First-principles data

Pd2SnBi2 (P-3m1, no. 164)
functional: r²SCAN+rVV10
magnetic moment: 0.00 μ_B/atom

film of GaAs(100) on BeSe(100)
functional: r²SCAN+rVV10 with HSE06 band edges
band offset VBM(GaAs) − VBM(BeSe): 0.604 eV
band offset CBM(GaAs) − CBM(BeSe): -1.43 eV